Computed values

## AuCu6In2 in #12
GGA-PBEsol results
unit cell volume (Z = 2): 252.9 Å³

## Y2MgRuC in #123
r2SCAN meta-GGA results
unit cell volume (Z = 1): 99.35 Å³

## Rb2GeS3 in C2/m
GGA-PBE results
unit cell volume: 774.4 Å³
number of atoms in the cell: 24
volume per atom: 32.27 Å³

## LiGaAl2O2N2 in Pmc21
HSE06 hybrid DFT results
unit cell volume (16 atoms): 167.7 Å³
volume per atom: 10.48 Å³

## K3RbIn2Sb2 in #6
MACE-MPA-0 (machine-learned potential) results
unit cell volume: 310.2 Å³
number of formula units Z: 1

## GePbC3 in #166
SCAN+rVV10 results
unit cell volume (hexagonal axes): 398.0 Å³
number of formula units Z: 6
volume per atom: 13.27 Å³

## Cu2ZnTiS4 in #121
GGA-PBEsol results
unit cell volume (Z = 2): 295.3 Å³

## Sc2In3YN6 in P3m1
r2SCAN meta-GGA results
unit cell volume (Z = 1): 151.1 Å³

## Ba2PdO3 in Immm
r2SCAN meta-GGA results
unit cell volume: 210.0 Å³
number of atoms in the cell: 12

## K2Hf2O5 in #52
GGA-PBEsol results
unit cell volume: 532.4 Å³
number of formula units Z: 4

## Sc2PSe in #59
r2SCAN meta-GGA results
unit cell volume (Z = 2): 156.9 Å³
volume per atom: 19.62 Å³

## cadmium telluride in #61
GGA-PBEsol results
unit cell volume (16 atoms): 576.9 Å³